First-principles data

rhombohedral BiZnPTe (R-3m, No. 166) by r²SCAN+D3(BJ) -> unit cell volume (hexagonal axes) 619.3 Å³, number of formula units Z 6, volume per atom 25.80 Å³
triclinic V3Mn2ReCo3Pt3 (P-1, No. 2) by DFT (r2SCAN) (remark: doubtful) -> volume of the conventional unit cell 161.0 Å³, number of formula units Z 1
hexagonal CaHgSn (P6_3mc, No. 186) by r²SCAN+rVV10 -> volume of the unit cell (6 atoms) 155.0 Å³, volume per atom 25.84 Å³
cubic Ta6GaPt (Pm-3, No. 200) by DFT (r2SCAN) -> conventional cell volume 138.1 Å³, number of formula units Z 1
orthorhombic Ca2Pd2Cd (Immm, No. 71) by DFT (PBE) -> unit cell volume (Z = 2) 232.3 Å³
monoclinic Ba2Ge2As3P (C2, No. 5) by MACE-MPA-0 (machine-learned potential) -> unit cell volume 454.0 Å³, number of formula units Z 2
trigonal SrMg2Sb2 (P-3m1, No. 164) by DFT (PBE) -> unit-cell volume (Z = 1) 154.1 Å³, volume per atom 30.82 Å³
NiAs-type TiS by DFT (LDA) -> unit cell volume (4 atoms) 55.89 Å³
Sr3SnI2 (Immm) by DFT (r2SCAN) -> unit-cell volume (12 atoms) 490.8 Å³, volume per atom 40.90 Å³
Na2O6IBr (P21) by MACE-MPA-0 (machine-learned potential) -> cell volume 327.4 Å³, number of formula units Z 2
monoclinic Pt4Ni5 (C2/m, No. 12) by EAM (force field) -> unit cell volume 222.3 Å³, number of formula units Z 2, volume per atom 12.35 Å³
ScInAl2N4 (P2/m) by DFT (LDA) -> unit-cell volume 78.31 Å³, number of formula units Z 1
monoclinic Sn3PbS2Se2 (C2/m, No. 12) by DFT (r2SCAN) -> unit cell volume (Z = 2) 422.9 Å³, volume per atom 26.43 Å³
rhombohedral CAtN (R3m, No. 160) by r²SCAN+D3(BJ)+SOC -> cell volume V (hexagonal axes) 243.9 Å³, number of atoms in the cell 9, volume per atom 27.10 Å³
orthorhombic La3Ga3Al2 (Cmcm, No. 63) by DFT (r2SCAN) -> cell volume 819.5 Å³, number of atoms in the cell 32
rhombohedral Fe3RhGe4 (R3, No. 146) by DFT (r2SCAN) -> volume of the conventional unit cell (hexagonal axes, Z = 3) 321.6 Å³
cubic AlTaO4 (F-43m, No. 216) by DFT (PBEsol) -> unit cell volume (24 atoms) 569.0 Å³
cubic Mo12Sn3Pb (Fm-3, No. 202) by DFT (r2SCAN) -> volume of the conventional unit cell 1070 Å³, number of formula units Z 4
rock-salt HfN (Fm-3m) by BEEF-vdW -> cell volume (Z = 4) 94.24 Å³, volume per atom 11.78 Å³
LuAl3C3 (P63/mmc) by hybrid DFT (HSE06) -> volume of the conventional unit cell (14 atoms) 169.5 Å³
tetragonal K2ScF5 (P4/mmm, No. 123) by hybrid DFT (HSE06) -> volume of the unit cell 155.5 Å³, number of atoms in the cell 8, volume per atom 19.43 Å³
orthorhombic Ti4CN (Imma, No. 74) by r²SCAN+rVV10 -> conventional cell volume 306.0 Å³, number of formula units Z 4
monoclinic CsCeFeS3 (P2_1/m, No. 11) by r²SCAN+rVV10 -> volume of the unit cell 352.9 Å³, number of atoms in the cell 12
wurtzite ZnSe by DFT (LDA) -> unit cell volume (Z = 2) 85.80 Å³
trigonal LiYMg7Zn15N16 (P3m1, No. 156) by r²SCANh -> volume of the conventional unit cell 437.6 Å³, number of atoms in the cell 40
rhombohedral ScAlN2 (R3m, No. 160) by BEEF-vdW -> volume of the conventional unit cell (hexagonal axes) 152.4 Å³, number of formula units Z 3
monoclinic MgLa4Ag2Cu (C2/m, No. 12) by PET-OMAD-S (machine-learned potential) -> unit cell volume 421.6 Å³, number of formula units Z 2
monoclinic Cd4Se3Te (Pm, No. 6) by TM -> unit cell volume 239.2 Å³, number of formula units Z 1, volume per atom 29.90 Å³
cubic Ta3AlC (Pm-3m, No. 221) by PET-OMAD-S (machine-learned potential) -> volume of the unit cell (5 atoms) 76.14 Å³
AlSb (F-43m) by PET-MAD-S 1.6 (machine-learned potential) -> unit cell volume 236.4 Å³, number of atoms in the cell 8, volume per atom 29.55 Å³
rhombohedral NH4Cl3 (R3m, No. 160) by rev-vdW-DF2 -> volume of the unit cell (hexagonal axes) 329.0 Å³, number of atoms in the cell 24, volume per atom 13.71 Å³
Pd by hybrid DFT (HSE06) -> unit cell volume 59.67 Å³, number of atoms in the cell 4